PBEsol+DMFT gives Sr₃Ca₃Co₂CuAl₃ [Cm] a γ_el of 24.02 mJ/(mol K²). PET-OMat, harmonic, on a structure that the potential relaxed and DFT didn't predicts that strontium vanadium oxide (Sr₃VO₅) [P4/ncc] has an upper-to-lower edge frequency ratio of the lowest phonon band gap (machine-learning potential, 1 if no gap) of 1.53, an E_ZP (ML potential) of 49.7 meV/atom and a vibrational entropy at 298 K by a learned potential of 241.2 J/(mol K).